[r²SCAN+rVV10] SmOI (P4/nmm): barrier to sliding = 5.06 meV/Å², barrier to sliding, at the harder gap if there are two = 5.06 meV/Å²
[r²SCAN+rVV10] FeSb2Se4 (C2/m): barrier to sliding = 4.04 meV/Å², barrier to sliding, at the harder gap if there are two = 4.04 meV/Å²
[r²SCAN+rVV10] Li2ReBr6 (P-31m): barrier to sliding = 1.11 meV/Å², barrier to sliding, at the harder gap if there are two = 1.11 meV/Å²
[r²SCAN+D4] SbTeSe4 (P2/m): barrier to sliding = 1.34 meV/Å², barrier to sliding, at the harder gap if there are two = 1.34 meV/Å²